With r²SCAN+rVV10, we obtain for CrSe₄Ti (P2/m) a total magnetic moment of 2.40 μB/formula unit.
With HSEsol, we obtain for Cu₁₆Hg₈Si₇Te₃₂Th (P-42m) a total magnetic moment of 0.00 μB/formula unit.
With LAK, we obtain for MnGa2O4 (Fd-3m) a total magnetic moment of 0.00 μB/formula unit.
With r²SCAN, we obtain for C₆Mo₇N₂Nb₂O₂ (P6₃/mmc) a total magnetic moment of 0.00 μB/formula unit.